First-principles data

(001) CdSnGeAsP surface (space group P1)
functional: r2SCAN meta-GGA
γ$_{surf}$: 0.6 J/m^2